[DFT (PBEsol)] Sn3NO4F3 (space group R3): Hill shear modulus = 4.29 GPa, Young's modulus (Voigt–Reuss–Hill average) = 11.58 GPa, C11 = 21.59 GPa, C12 = 12.01 GPa, C13 = 3.33 GPa
[DFT (PBEsol)] Zn4S3Se (space group P-4m2): Hill shear modulus = 32.59 GPa, Young's modulus (Voigt–Reuss–Hill average) = 85.38 GPa, C11 = 127.0 GPa, C12 = 35.63 GPa, C13 = 61.72 GPa
[PET-OMAD-S (machine-learned potential)] TlSiP (space group R3m): Hill shear modulus = 29.13 GPa, Young's modulus (Voigt–Reuss–Hill average) = 75.42 GPa, C11 = 97.94 GPa, C12 = 43.09 GPa, C13 = 35.77 GPa, C33 = 126.8 GPa
[PET-OMat-S (machine-learned potential)] ZnIn2Se2S2 (space group Cmm2): Hill shear modulus = 20.12 GPa, Young's modulus (Voigt–Reuss–Hill average) = 51.15 GPa, ω_max(Γ) of the simulation cell = 294.8 1/cm, enthalpy of mixing ΔH_mix from the P-42m end members ZnIn2Se4 and ZnIn2S4 = 2.122 meV per atom, Poisson's ratio (Voigt–Reuss–Hill average) = 0.271, polycrystalline P-wave velocity = 3.722 km/s
[SevenNet-l3i5 (machine-learned potential)] PdAu2Sn4 (space group R-3m): Hill shear modulus = 9.18 GPa, Young's modulus (Voigt–Reuss–Hill average) = 26.44 GPa, C11 = 85.25 GPa, C12 = 62.45 GPa, C13 = 68.80 GPa, C33 = 83.71 GPa
[PET-OMat-S (machine-learned potential)] Ru9Ir (space group P-6m2): Hill shear modulus = 174.5 GPa, Young's modulus (Voigt–Reuss–Hill average) = 438.6 GPa, C11 = 544.3 GPa, C12 = 177.9 GPa, C13 = 163.4 GPa, C33 = 609.0 GPa
[PET-OMAD-S (machine-learned potential)] Ta2Nb4Mo5W (space group I4/mmm): Hill shear modulus = 56.66 GPa, Young's modulus (Voigt–Reuss–Hill average) = 155.9 GPa, ω_max(Γ) of the simulation cell = 243.9 1/cm, enthalpy of mixing ΔH_mix from the P4/mmm end members TaNb2Mo3 and TaNb2W3 = -0.392 meV per atom, Poisson's ratio (Voigt–Reuss–Hill average) = 0.376, polycrystalline P-wave velocity = 4.902 km/s
[MACE-MPA-0 (machine-learned potential)] IrCoSi (space group P4/nmm): Hill shear modulus = 82.17 GPa, Young's modulus (Voigt–Reuss–Hill average) = 220.8 GPa, C11 = 306.9 GPa, C12 = 221.2 GPa, C13 = 165.0 GPa, C33 = 407.8 GPa
[PET-OMAD-S+D3(BJ) (machine-learned potential)] InGaAlP3 (space group C2221): Hill shear modulus = 36.82 GPa, Young's modulus (Voigt–Reuss–Hill average) = 95.75 GPa, Poisson's ratio (Voigt–Reuss–Hill average) = 0.300, HV (empirical estimate) = 5.559 GPa, polycrystalline P-wave velocity = 5.704 km/s, transverse acoustic velocity vT in polycrystalline form = 3.047 km/s
[GFN1-xTB (tight binding)] In2AlGa3N6 (space group P1): Hill shear modulus = 43.11 GPa, Young's modulus (Voigt–Reuss–Hill average) = 111.8 GPa, Poisson's ratio (Voigt–Reuss–Hill average) = 0.296, HV (empirical estimate) = 6.510 GPa, polycrystalline P-wave velocity = 5.239 km/s, transverse acoustic velocity vT in polycrystalline form = 2.818 km/s
[DFT (PBEsol)] Sr6SnSiO2 (space group P4/mmm), 1 + 1 superlattice: Hill shear modulus = 39.75 GPa, Young's modulus (Voigt–Reuss–Hill average) = 94.48 GPa, Poisson's ratio (Voigt–Reuss–Hill average) = 0.188, polycrystalline P-wave velocity = 4.756 km/s, transverse acoustic velocity vT in polycrystalline form = 2.947 km/s, Debye temperature from elastic wave velocities = 328.4 K
[MACE-MPA-0 (machine-learned potential)] Ta2WAl9 (space group Fmmm): Hill shear modulus = 104.1 GPa, Young's modulus (Voigt–Reuss–Hill average) = 257.1 GPa, Poisson's ratio (Voigt–Reuss–Hill average) = 0.235, polycrystalline P-wave velocity = 6.415 km/s, transverse acoustic velocity vT in polycrystalline form = 3.778 km/s, Debye temperature from elastic wave velocities = 505.9 K
[SevenNet-l3i5 (machine-learned potential)] ZnSc2O (space group R-3m), in the MgSc2O lattice: Hill shear modulus = 51.06 GPa, Young's modulus (Voigt–Reuss–Hill average) = 134.1 GPa, C11 = 244.8 GPa, C12 = 124.4 GPa, C13 = 59.44 GPa, C33 = 153.3 GPa
[PET-OMAD-S (machine-learned potential)] Cu2Sc4AsPSe4 (space group C222): Hill shear modulus = 8.09 GPa, Young's modulus (Voigt–Reuss–Hill average) = 23.33 GPa, Poisson's ratio (Voigt–Reuss–Hill average) = 0.441, polycrystalline P-wave velocity = 4.306 km/s, transverse acoustic velocity vT in polycrystalline form = 1.400 km/s, Debye temperature from elastic wave velocities = 163.5 K
[HSE06 hybrid DFT] HfCuSi2 (space group P4/nmm): Hill shear modulus = 90.00 GPa, Young's modulus (Voigt–Reuss–Hill average) = 222.6 GPa, C11 = 235.4 GPa, C12 = 113.2 GPa, C13 = 97.69 GPa, C33 = 191.5 GPa
[MACE-MPA-0 (machine-learned potential)] Zr4CO3 (space group Pm-3m): Hill shear modulus = 82.21 GPa, Young's modulus (Voigt–Reuss–Hill average) = 222.2 GPa, ω_max(Γ) of the simulation cell = 381.5 1/cm, Poisson's ratio (Voigt–Reuss–Hill average) = 0.351, polycrystalline P-wave velocity = 7.128 km/s, transverse acoustic velocity vT in polycrystalline form = 3.413 km/s